First-principles data

## CaZr4N6 in Cmcm
r2SCAN results
energy above hull: 0.0 meV/atom
cohesive energy: 6.67 eV/atom
density: 5.67 g/cm³

## PtGeSeS2 in C2/m, No. 12
r²SCAN+rVV10 results
bulk modulus: 30 GPa

## Hf in P63/mmc, No. 194
r2SCAN results
plasma frequency: 4.35 eV
rms Fermi velocity: 3.96 ×10⁵ m/s
resistivity times mean free path: 10.8 ×10⁻¹⁶ Ω m²
lowest plasma frequency: 4.31 eV
highest plasma frequency: 4.37 eV
resistivity times mean free path along best axis: 10.4 ×10⁻¹⁶ Ω m²

## Y2AgAuO4 in P-6m2, at 600 K
r2SCAN results
frequency below which heat is carried (50%): 53 cm-1
frequency below which heat is carried (90%): 203 cm-1

## ZnK2Si2O6 in C2221, No. 20
r2SCAN results
remark: without LO-TO splitting
top optical phonon: 1041 cm⁻¹

## ZnC in P63/mmc, No. 194
r²SCAN+rVV10 results
mean Bader charge (Zn): 0.01 e
mean Bader charge (C): -0.01 e

## D022 InPd3, (110) plane strained biaxially by +1%
HSE06 results
calculated band gap: 0.00 eV

## HfBa2S2Se2 in I4/mmm, No. 139
PBEsol results
remark: without LO-TO splitting
top optical phonon: 361 cm⁻¹